Calculated properties

We ran DFT (PBEsol) on CeYN₂ in R3̄m, no. 166 and found that its total magnetic moment is 0.00 μB per formula unit. We ran r2SCAN+U on Cs₂NpO₂(SO₄)₂ in P2₁/c, no. 14 and found that its total magnetic moment is 1.00 μB per formula unit. We ran r2SCAN meta-GGA on Li₈Ga₂As₂S₃ in P3̄m1, no. 164 and found that its total magnetic moment is 0.00 μB per formula unit. When LaPtAu in P6̄2m, no. 189 is calculated with r2SCAN meta-GGA, the total magnetic moment is 0.00 μB per formula unit. We ran DFT (PBEsol) on TiVO₃ in R3̄, no. 148 and found that its total magnetic moment is 0.00 μB per formula unit. When ZnBeO₂ in I4̄2d, no. 122 is calculated with HSEsol, the total magnetic moment is 0.00 μB per formula unit. When SrFeAsO in I4̄m2, no. 119 is calculated with r2SCAN meta-GGA, the total magnetic moment is 0.00 μB per formula unit. We ran r2SCAN meta-GGA on Li₂Mg₂Ga in Cmcm, no. 63 and found that its total magnetic moment is 0.00 μB per formula unit. When Ti₅Pt₂B₈ in Immm, no. 71 is calculated with r2SCAN meta-GGA, the total magnetic moment is 0.00 μB per formula unit. When Na₃V(SO₄)₃ in P1̄, no. 2 is calculated with r2SCAN+U, the total magnetic moment is 2.00 μB per formula unit. We ran HSE06 hybrid DFT on InB₃O₅ in P2₁2₁2₁, no. 19 and found that its total magnetic moment is 0.00 μB per formula unit. When La₅Ga₂Bi in I4/mcm, no. 140 is calculated with r2SCAN meta-GGA, the total magnetic moment is 1.0 μB per formula unit. We ran r2SCAN+rVV10 on CaSn₃Se₄ in Pm3̄m, no. 221 and found that its total magnetic moment is 0.00 μB per formula unit. When BaGdAuSe₃ in Cmcm, no. 63 is calculated with PBE+U (remark: other calculations of this phase find no net moment), the total magnetic moment is 7.00 μB per formula unit. When Nb₃MoCo₈ in P4̄m2, no. 115 is calculated with DFT (PBE) (remark: another spin order may be lower), the total magnetic moment is 3.84 μB per formula unit. When rock-salt YbAs is calculated with optB86b-vdW, the total magnetic moment is 0.00 μB per formula unit. When B8Se12S3I6 in P21/m is calculated with r2SCAN meta-GGA, the total magnetic moment is 0.00 μB per formula unit. We ran r2SCAN meta-GGA on KNi₂As₂ in I4/mmm, no. 139 and found that its total magnetic moment is 0.00 μB per formula unit. When HgBiAs in R3m is calculated with r2SCAN+rVV10, the total magnetic moment is 0.00 μB per formula unit. When Li3Ga3Se4S2 in C2 is calculated with DFT (PBE), the total magnetic moment is 0.00 μB per formula unit. When Y3N2S in P-3m1 is calculated with r2SCAN meta-GGA, the total magnetic moment is 0.00 μB per formula unit. We ran r2SCAN meta-GGA on BaAgAl₄Si₂ in R3̄m, no. 166 and found that its total magnetic moment is 0.00 μB per formula unit. We ran DFT (PBEsol) on Mn₄VFeAl₂ in P4/mmm, no. 123 (remark: doubtful; another spin order may be lower) and found that its total magnetic moment is 5.01 μB per formula unit. We ran HSE06 hybrid DFT on CaMoO₄ in C2/m, no. 12 and found that its total magnetic moment is 0.00 μB per formula unit.